First-principles data

Within r2SCAN, Bi₃KO₄I₂ (Amm2) is found to have an average volume per atom of 22.9 Å^3/atom.
Within r2SCAN, Nb₃Sb₃O₁₃ (Cm) is found to have a Bader volume averaged over Nb sites of 9.2 Å^3, a Bader volume averaged over Sb sites of 17.3 Å^3 and a Bader volume averaged over O sites of 15.1 Å^3.
A vacancy on the oxygen sublattice next to silicon at the indium position in c-In₂O₃ was studied in HSE06, where its total magnetisation (charge state +3) equals 0 μB.
Within PET-OMat-S (machine-learned potential), RbIBr₂ (R3̄m) is found to have a formation enthalpy of -1.12 eV atom⁻¹.
PtZr (Cmcm) was studied in r2SCAN, where its Zr 4d electron count per atom (filled states) equals 2.9, its centre of gravity of the occupied Zr 4d states with respect to the Fermi energy equals -2.79 eV, its Pt 5d electron count per atom (filled states) equals 8.9 and its centre of gravity of the occupied Pt 5d states with respect to the Fermi energy equals -4.10 eV.
Within r²SCAN+rVV10, Sr₄P₂O(110) [I4/mmm] deposited on CsGeI₃(112̄0) [R3m] is found to have an interfacial work of separation of 0.31 J m-2, a shortest nearest-neighbor distance across the interface of 3.39 Å and a dipole potential step across the interface of -2.08 eV.
Zn₄Ag₂Y (I4/mmm) was studied in r2SCAN, where its DOS at the Fermi level equals 0.29 per eV per atom.
Within r²SCAN+rVV10 with HSE06 band edges, the hydrogen interstitial in ZnHg₂Te₃ (Cc) (at the allowed chemical potentials that minimize its formation energy) is found to have a formation energy ΔE_f with the Fermi level at the center of the bandgap of 1.43 eV.